When SnSiC₂ (space group P6₃mc) is calculated with DFT-PBE, the unit cell volume is 106.8 Å³ and the number of formula units Z is 2.
When In₃GaAl₃N₇ (space group R3m) is calculated with hybrid DFT (HSE06), the cell volume V (hexagonal axes) is 531.3 Å³ and the number of atoms in the cell is 42.
We ran r²SCAN+rVV10 on Rb5AuBi2 (space group R-3m) and found that its cell volume (hexagonal axes) is 999.1 Å³ and its number of atoms in the cell is 24.
We ran DFT (r2SCAN) on RbPtTl₃ (space group Pm3̄m) and found that its cell volume is 161.7 Å³ and its number of formula units Z is 1.